Calculated properties

Crystal  Symmetry  Case  Theory  Result
MgRhCo2C  P4/mmm, No. 123  +1.5% (001) biaxial strain  DFT (r2SCAN)  density of states within about 0.2 eV of the Fermi level 0.486 states/eV per atom; spin polarisation near the Fermi level -8.48 %; largest spin moment on one atom 1.349 μB
MnIr5  Cmmm, No. 65  -  DFT-PBEsol  density of states within about 0.2 eV of the Fermi level 0.826 states/eV per atom; spin polarisation near the Fermi level 25.36 %; largest spin moment on one atom 2.315 μB
Sc2Cu3Zn  P-3m1, No. 164  lattice parameters set to Sc2Ir3Zn values  DFT (r2SCAN)  density of states within about 0.2 eV of the Fermi level 0.581 states/eV per atom; Drude plasma energy (mean over directions) 4.831 eV; Drude plasma energy (in the basal plane) 4.573 eV; Drude plasma energy (along c) 5.309 eV; resistivity times mean free path, ρλ (mean over directions) 10.12 10⁻¹⁶ Ω m²; resistivity times mean free path, ρλ (in the basal plane) 10.76 10⁻¹⁶ Ω m²
TiVGe4  F222  +1.6% biaxial strain in the (001) plane  DFT-PBEsol  density of states within about 0.2 eV of the Fermi level 0.468 states/eV per atom; energy relative to the unstrained cell 5.570 meV/atom; mean in-plane stress, positive in tension 3.719 GPa